DFT results

DFT (r2SCAN) predicts that C1 La1 N2 O2 Y1 (space group No. 156) has an energy above hull of 31 meV/atom, a cohesive energy of 6.75 eV/atom and a density of 4.65 g/cm³. DFT (r2SCAN) gives YRhF7 (space group P21/c) an energy above hull of 0.0 meV/atom, a cohesive energy of 4.68 eV/atom and a density of 4.32 g/cm³. DFT (r2SCAN) gives Ti6Ga2O (space group Fm-3m) an energy above hull of 27 meV/atom, a cohesive energy of 5.02 eV/atom and a density of 5.55 g/cm³. r²SCAN+U gives Fe1 O10 P2 V2 (space group No. 14) an energy above hull of 0.0 meV/atom and a density of 3.65 g/cm³.